DFT results

At the r2SCAN level, LuRu₃O₉ (#11) shows a mean atoms-in-molecules (AIM) basin volume for Lu of 11.3 Å3, a mean atoms-in-molecules (AIM) basin volume for Ru of 9.9 Å3 and a mean atoms-in-molecules (AIM) basin volume for O of 11.7 Å3.